Calculated properties

Formula	Symmetry	Functional	Result
Pd2AuSn	P4/mmm	r²SCAN	unit cell volume (Z = 1) 67.53 Å³
La4GeS2	Cmcm	r²SCAN	unit cell volume 811.2 Å³; number of formula units Z 4
stannite copper manganese tin selenide	-	RPBE	conventional cell volume 417.2 Å³; number of formula units Z 2
Hf₅Si₃	I4/mcm, No. 140	r²SCAN	unit cell volume (Z = 4) 581.8 Å³
Ga2AlSb3	I-4m2	PBEsol	volume of the unit cell (12 atoms) 345.0 Å³; volume per atom 28.75 Å³
C40 moly disilicide	-	PET-MAD-S 1.6 (machine-learned potential)	cell volume (9 atoms) 119.1 Å³
Ni₂ScGe₂	I4/mmm, No. 139	HSE12s+SOC	cell volume 148.0 Å³; number of formula units Z 2; volume per atom 14.80 Å³
Mg₄SnSe₂Te₃	R3m, No. 160	r²SCAN	unit-cell volume (hexagonal axes, 30 atoms) 754.7 Å³